Within AM05, a neutral Li interstitial in cubic LaOH (space group #216) (24-atom host supercell) (remark: doubtful) is found to have a net spin moment of the cell of 1 μB.
Cs at the Ba position in rhombohedral NaBa3RuO6 (space group #167) (on 1 of 12 sublattice sites) was studied in mBEEF (remark: not the ground state), where its net spin moment of the cell equals 11 μB and its largest spin moment on one atom equals 1.944 μB.
Fe substituting for Zn (site 1 of 2) in Cd2Zn3Se5 (space group Cm) (1 in 9) was studied in r2SCAN, where its net spin moment of the cell equals 4.001 μB and its largest spin moment on one atom equals 3.445 μB.
Ta substituting for Po in Cs2PoI6 (space group Fm-3m) (1 in 4) was studied in PBEsol (remark: doubtful: the moment doesn't fit the electron count, so bands are partly filled on this k-mesh), where its net spin moment of the cell equals 0.753 μB and its largest spin moment on one atom equals 0.531 μB.
Hf at the Nb position in cation-ordered rock-salt Li3NbO4 (on 1 of 4 sublattice sites) was studied in r2SCAN, where its net spin moment of the cell equals 1 μB and its largest spin moment on one atom equals 0.184 μB.
Within MS-PBEl, Co at the Hg position in zinc-blende HgTe (on 1 of 16 sublattice sites) is found to have a net spin moment of the cell of 2.926 μB and a largest spin moment on one atom of 2.284 μB.
Ca at the Ta position in rhombohedral Ba2LaTaO6 (space group #148) (on 1 of 4 sublattice sites) was studied in BLYP, where its net spin moment of the cell equals 2.999 μB and its largest spin moment on one atom equals 0.332 μB.
Sb at the Te position (site 1 of 3) in tetragonal MgCd5Te6 (space group #115) (on 1 of 12 sublattice sites) was studied in r2SCAN+D4 (remark: doubtful), where its net spin moment of the cell equals 0.333 μB and its largest spin moment on one atom equals 0.111 μB.
Mo substituting for Ni in 2H-BaNiO3 (space group P63/mmc) (25% Mo) was studied in WC, where its net spin moment of the cell equals 2 μB and its largest spin moment on one atom equals 1.372 μB.
Se substituting for Cl in Rb2GeCl4Br2 (space group I4/mmm) (1 in 16) was studied in LDA, where its net spin moment of the cell equals 1 μB and its largest spin moment on one atom equals 0.737 μB.
Within DD-RSH-CAM, Ti at the Cu position in ilmenite-type CuVO3 (space group #148) (on 1 of 8 sublattice sites) is found to have a net spin moment of the cell of 3 μB and a largest spin moment on one atom of 1.467 μB.
Mo substituting for Ga in zinc-blende GaAs (space group F-43m) (1 in 16) was studied in PBEsol, where its net spin moment of the cell equals 1 μB and its largest spin moment on one atom equals 0.696 μB.
Within PBEsol, Al at the Ge position in orthorhombic EuHgGeSe4 (space group #40) (on 1 of 4 sublattice sites) is found to have a net spin moment of the cell of 27 μB and a largest spin moment on one atom of 6.705 μB.
Si at the O position in trigonal SrRu2O6 (space group #162) (5.56% Si substitution) was studied in r2SCAN (remark: doubtful: the run may have ended in a false, metastable or unconverged electronic or spin state), where its net spin moment of the cell equals 6 μB and its largest spin moment on one atom equals 1.361 μB.
Within LDA, Ni at the Zn position in kesterite Cu2ZnGeTe4 (on 1 of 4 sublattice sites) (remark: doubtful: the moment doesn't fit the electron count, so bands are partly filled on this k-mesh) is found to have a net spin moment of the cell of 0.594 μB and a largest spin moment on one atom of 0.253 μB.
Within TM, a neutral missing Sb atom (site 3 of 5) in triclinic Ga4Al6P5Sb5 (space group #1) (40-atom host supercell) (remark: doubtful) is found to have a net spin moment of the cell of 0.111 μB and a largest spin moment on one atom of 0.014 μB.
Zn at the Sb position in a sheet of SbBO3 (on 1 of 6 sublattice sites) was studied in BEEF-vdW (remark: doubtful), where its net spin moment of the cell equals 0.167 μB and its largest spin moment on one atom equals 0.034 μB.
Within r2SCAN, a neutral missing Cd atom (site 1 of 6) in rhombohedral Cd6HgS3Te4 (space group #160) (42-atom host supercell) (remark: doubtful) is found to have a net spin moment of the cell of 0.464 μB and a largest spin moment on one atom of 0.078 μB.
Within MVS, Pd at the Ca position in brownmillerite-type Ca2Al2O5 (25% Pd substitution) is found to have a net spin moment of the cell of 1.999 μB and a largest spin moment on one atom of 1.443 μB.
Cu at the Ge position in tetragonal GeO2 (on 1 of 8 sublattice sites) was studied in r2SCAN+D3(BJ) (remark: doubtful: the moment doesn't fit the electron count, so bands are partly filled on this k-mesh), where its net spin moment of the cell equals 0.508 μB and its largest spin moment on one atom equals 0.279 μB.
Within BEEF-vdW, a neutral Al-on-Sb antisite in trigonal InAlAsSb (space group #156) (36-atom host supercell) (remark: doubtful) is found to have a net spin moment of the cell of 0.253 μB and a largest spin moment on one atom of 0.019 μB.
A neutral Ga-on-Se antisite (site 6 of 6) in In7GaTe2Se6 (space group P3m1) (48-atom cell) was studied in r2SCAN+D3(BJ), where its net spin moment of the cell equals 1 μB and its largest spin moment on one atom equals 0.181 μB.
Zn substituting for Pd in CoPdNi2 (space group P-6m2) (1 in 9) was studied in N12 (remark: doubtful), where its net spin moment of the cell equals 27.68 μB.
Within SCAN, B at the Si position in orthorhombic Mg2SiO4 (space group #36) (on 1 of 6 sublattice sites) is found to have a net spin moment of the cell of 1 μB and a largest spin moment on one atom of 0.552 μB.